According to DFT (PBEsol), Ag4TeSeS6 (space group P1, no. 1) has a volume of the unit cell of 259.3 Å³ and a number of formula units Z of 1. At the PET-OMAD-S (machine-learned potential) level, spinel CuRh2Se4 shows a conventional cell volume (56 atoms) of 1066 Å³ and a volume per atom of 19.03 Å³. At the PET-MAD-S 1.6 (machine-learned potential) level, SnS2 (space group Pa-3) shows a volume of the unit cell of 254.6 Å³, a number of formula units Z of 4 and a volume per atom of 21.22 Å³. At the r²SCAN+SOC level, cesium hexafluoroplatinate(IV) (space group Fm-3m, no. 225) shows a unit cell volume of 738.1 Å³ and a number of formula units Z of 4. According to DFT (r2SCAN), VPt2Ag (space group P4/mmm, no. 123) has a unit cell volume (Z = 1) of 61.08 Å³. At the SevenNet-l3i5 (machine-learned potential) level, LaIr2Ga2 (space group I4/mmm, no. 139) shows a unit-cell volume (Z = 2) of 192.6 Å³. According to DFT-LDA, ordered Si0.5Ge0.5O2 (space group I41md, no. 109) has a cell volume (24 atoms) of 202.8 Å³. According to DFT (r2SCAN), CuInSn (space group P4/nmm) has a unit cell volume (6 atoms) of 128.5 Å³ and a volume per atom of 21.41 Å³. At the DFT (r2SCAN) level, NaMgScWO6 (space group R3, no. 146) shows a conventional cell volume (hexagonal axes) of 340.2 Å³ and a number of formula units Z of 3. According to r²SCAN+rVV10, CsWMoO6F (space group P1, no. 1) has a volume of the unit cell (30 atoms) of 473.4 Å³ and a volume per atom of 15.78 Å³. According to DFT (r2SCAN), Ba3CrS5 (space group P63/mcm, no. 193) has a unit cell volume (Z = 2) of 449.3 Å³. According to rev-vdW-DF2, FePTe3 (space group C2/m, no. 12) has a unit-cell volume of 486.3 Å³ and a number of atoms in the cell of 20. At the SevenNet-l3i5 (machine-learned potential) level, Ga3Zn (space group Pm-3m, no. 221) shows a cell volume (Z = 1) of 72.20 Å³. According to hybrid DFT (HSE06), TaNb5As4Se10 (space group I4mm, no. 107) has a cell volume V of 750.0 Å³ and a number of formula units Z of 2. According to r²SCAN+rVV10, rhombohedral KIO3 (space group R3m) has a conventional cell volume (hexagonal axes) of 258.2 Å³ and a number of formula units Z of 3. At the DFT (r2SCAN) level, L12 NiPt3 (space group Pm-3m, no. 221) shows a conventional cell volume (4 atoms) of 57.12 Å³ and a volume per atom of 14.28 Å³.